Simulation summary

Ag2HgGeTeSe3 in P1, no. 1, v_Ag⁰; r2SCAN meta-GGA; net magnetic moment of the vacancy supercell relative to the pristine supercell 0.00 Bohr magnetons
boron nitride in F-43m, no. 216, v_N⁰; r2SCAN meta-GGA; net magnetic moment of the vacancy supercell relative to the pristine supercell 1 Bohr magnetons